Calculated properties

isotropic Eliashberg theory in r2SCAN predicts that Y3Co2B2N3 (#139) has an isotropic Eliashberg T_c (r2SCAN, SOC-corrected where applicable) of 0.0 K. Eliashberg theory (on r2SCAN's linear response, with PBEsol's spin-orbit correction) predicts that KPtSi2P (#107) (spin-orbit: if heavy) has an isotropic Eliashberg T_c (r2SCAN, SOC-corrected where applicable) of 8.0 K, a superconducting transition temperature from anisotropic Eliashberg theory in r2SCAN, including any correction for spin-orbit coupling of 8.8 K, a r2SCAN e-ph coupling parameter λ (incl. SOC correction, if any) of 0.83, a logarithmic average phonon frequency ω_log in r2SCAN, including any spin-orbit correction of 17.9 meV, a γ (r2SCAN, with SOC correction if any) of 7.01 mJ/(mol K²) and a defect-free London length λ_L calculated with r2SCAN, including the spin-orbit correction if any of 70 nm. isotropic Eliashberg theory in r2SCAN gives Y4BSe3 (#65) an isotropic Eliashberg T_c (r2SCAN, SOC-corrected where applicable) of 0.0 K. isotropic Eliashberg theory in r2SCAN gives LaMg3Rh (P21/m) an isotropic Eliashberg T_c (r2SCAN, SOC-corrected where applicable) of 0.1 K.